Crystal & Space group & Functional & Result \\
\hline
AgBiSBr₂ & Cmcm & r2SCAN+rVV10 & volume of the unit cell (Z = 4) 516.2 Å³ \\
TaSn₂PtSe₈ & Pm & rVV10 & cell volume 309.0 Å³; number of formula units Z 1 \\
NaLiSn₂Br₆ & R3 & r2SCAN+D3(BJ)-ATM & cell volume (hexagonal axes) 931.8 Å³; number of formula units Z 3 \\
InAl₂P₂Sb & I-4m2 & r2SCAN & unit cell volume 299.8 Å³; number of atoms in the cell 12; volume per atom 24.98 Å³ \\